Simulation summary

Y₆PtS₅ (C2/m); DFT (r2SCAN); density ρ 5.62 g/cm^3; formation energy with respect to competing phases -15 meV atom⁻¹; E_coh per atom 5.88 eV atom⁻¹; density of states at the Fermi energy 0.27 per eV per atom
film of tetragonal AlInAs₂(112) [zincblende (110)] on cubic antiperovskite Ca₃PN(110); r²SCAN+rVV10; separation work 0.75 J/m2; minimum distance across the interface d_min 2.68 Å
Co₈Si (I4/mmm); optPBE-vdW; electronic DOS in a window of about ±0.2 eV centered on the Fermi energy 1.090 states/eV per atom; DOS spin polarization near E_F -60.31 %; maximum site-projected spin moment 1.430 μ_B
YMo₂F₁₁ (Ibam); r²SCAN+U; antiferromagnetic ordering temperature 17 K; mean-field transition temperature T_MF 48 K; T_CW -54 K; magnon band width 12 meV; largest spin-wave velocity 4.6 km s⁻¹; lowest magnon velocity 1.1 km s⁻¹
LaMgAl4 (P6/mmm); DFT (r2SCAN); stiffness matrix element C11 122 GPa; stiffness matrix element C12 64.2 GPa; stiffness matrix element C13 29.7 GPa; stiffness matrix element C33 118 GPa; stiffness matrix element C44 50.1 GPa
Sc₂NiCu (P4/mmm); DFT (r2SCAN); worst-axis resistivity scaling figure of merit ρ_0 × λ 8.12 ×10⁻¹⁶ Ω m²
Co₃RhIr₄ (Pmma); DFT (r2SCAN); principal EFG component V_zz at the Rh site 1.20 ×10²¹ V/m²
film of TiSi₂(001) (Cmcm) on tetragonal PdHg(110); r²SCAN+rVV10; separation work 2.30 J/m2; minimum distance across the interface d_min 2.31 Å; contact potential difference Φ(TiSi₂) − Φ(PdHg) 0.09 eV
HfV2O7 (Pa-3), interstitial Hf; r²SCAN with HSE06 band edges (remark: further charges may be stable); number of unpaired spins in charge state +4 0.00; number of unpaired spins in charge state +3 1; number of unpaired spins in charge state +2 2; number of unpaired spins in charge state +1 3
downeyite (SeO₂), (110) surface, terminated by a half-occupied layer of O over a half-occupied layer of Se, a half-occupied layer of O, a half-occupied layer of Se, 2 O, a half-occupied layer of O and Se, from the bulk band edges; r²SCAN+rVV10; surface electron affinity (EA) 4.47 eV
NaY₂BiO₆ (R3); r²SCAN shifted to the HSE06 gap; refractive index in the long-wavelength limit 1.96; optical dielectric constant 3.85; refractive index at a wavelength of 589 nm 2.03; birefringence in the long-wavelength limit 0.036; optical anisotropy Δn (589 nm) 0.038; V_d 19
Al₃B₄ (Immm); DFT (r2SCAN); net magnetic moment μ 0.00 μB per atom
Ba₂RhInN (P4/mmm); r²SCAN+rVV10; In 5p orbital occupancy per atom 2.4; occupied In 5p band centre relative to E_F -1.03 eV; N 2p orbital occupancy per atom 4.2; occupied N 2p band centre relative to E_F -4.00 eV
Fe₇Al₂ (P3̄m1), under 3 GPa; CHGNet 0.3.0 (machine-learned potential); minimum optical phonon frequency ω_min at the Γ point (imaginary modes negative) 75.61 cm^-1
As₂Se₂S (R3m), holes; HSE06+SOC; thermopower at room temperature for a doping level of 1e+18 cm⁻³ 592 μV/K; thermopower at room temperature for a doping level of 1e+19 cm⁻³ 395 μV/K; thermopower at room temperature for a doping level of 1e+20 cm⁻³ 212 μV/K; thermopower at room temperature for a doping level of 1e+21 cm⁻³ 69 μV/K
BaYZn3CoO7 (Cmc21); r²SCAN+U shifted to the HSE06 gap; refractive index at 589 nm for light polarized along a 1.99; refractive index at 589 nm for light polarized along b 2.02; n (E ∥ c, λ = 589 nm) 1.99